First-principles data

| Crystal | Space group | Case | Theory | Result |
|---|---|---|---|---|
| GdMn2O5 | Pbam | at 300 K | r²SCAN+U | cubic forces at classical thermal displacements percent of harmonic 14; four phonon percent of heat carrying phonons scattering 2; tunnelling percent of conductivity 3 |
| Sc<sub>4</sub>LaBi<sub>3</sub>O<sub>12</sub> | No. 1 | - | r2SCAN | volume 13.7 Å³ per atom |
| CsLiZrF<sub>6</sub> | No. 149 | +3% biaxial strain in the (0001) plane | DSH | calculated band gap 13.14 eV |
| SrCr<sub>2</sub>C<sub>2</sub> | No. 139 | - | LDA | volume 13.4 Å³ per atom |
| Zn3Ga2Sn | C2/m | - | r2SCAN | mean Bader charge (Zn) 0.01 e; mean Bader charge (Ga) -0.07 e; mean Bader charge (Sn) 0.11 e |
| SrTeO4 | Pbcn | (111) surface | r2SCAN | surface energy 0.69 J/m² |
| monoclinic Lu2O3 | C2/m | - | r2SCAN | electron Frohlich coupling 2.86; electron polaron binding 183 meV; electron polaron mass 1.8 m_e; hole Frohlich coupling 5.56; mean longitudinal polar phonon 62 meV |
| BaCuCrTe3 | P21/m | - | r²SCAN+rVV10 | magnetic moment 0.50 μB per atom |